{"compound": "cubic NbRhSb", "space_group": "F4̄3m", "method": "r2SCAN+rVV10", "largest atomic moment [μB]": 0.68, "magnetisation [T]": 0.19, "size of the spin polarisation at Fermi level [%]": 80, "lead of parallel spins over the best other order [meV per magnetic atom]": 47}
{"compound": "cubic FeAgAl₂", "space_group": "Fm3̄m", "method": "r²SCAN", "largest atomic moment [μB]": 2.05, "magnetisation [T]": 0.00, "size of the spin polarisation at Fermi level [%]": 0.00, "lead of parallel spins over the best other order [meV per magnetic atom]": -62}
{"compound": "rhombohedral Dy₂Fe₁₄Al₃", "space_group": "R3̄m", "method": "r2SCAN, with independent particles", "film's extinction coefficient k at 248 nm": 1.91, "film's refractive index n at 248 nm": 1.44}
{"compound": "orthorhombic barium metaniobate", "space_group": "Pbam", "system": "point defect Oᵢ, at the defect's most favorable μ limit", "method": "r2SCAN with HSE06 band edges", "formation energy with Fermi level at valence band top (charge +1) [eV]": 1.40, "formation energy with Fermi level at valence band top (charge 0) [eV]": 2.33, "formation energy with Fermi level at valence band top (charge -1) [eV]": 4.67, "formation energy with Fermi level at valence band top (charge -2) [eV]": 6.42}
{"compound": "orthorhombic TbCo₂In", "space_group": "Pmma", "system": "(100) slab, top layer Co, then TbCoIn", "method": "r²SCAN", "work function [eV]": 4.04}
{"compound": "orthorhombic Bi₂CuIrO₈", "space_group": "Cmmm", "method": "r²SCAN", "remark": "without LO-TO splitting", "top optical phonon [cm⁻¹]": 659}
{"compound": "tetragonal Zr₃Pt₄Sb₄", "space_group": "I4̄2m", "method": "r2SCAN + SOC", "remark": "The undoped crystal's own electrons and holes change the coefficient by 10 μV/K or more up to 10¹⁸ per cm³ at 900 K, and the second set's often at heavier doping and lower temperature too. Those values hang on the gap, and on giving electrons and holes the same relaxation time. HSE06 gives these bands a gap of 1.31 eV", "undoped carriers of each sign (600 K) [per cm³]": 2.5e+15, "undoped carriers of each sign (900 K) [per cm³]": 2.1e+17}
{"compound": "orthorhombic Al₂SiO₅", "space_group": "Pnnm", "system": "point defect Al_{Si}", "method": "r2SCAN with HSE06 band edges", "unpaired electrons (charge +1)": 0.00, "unpaired electrons (charge 0)": 1, "unpaired electrons (charge -1)": 0.00}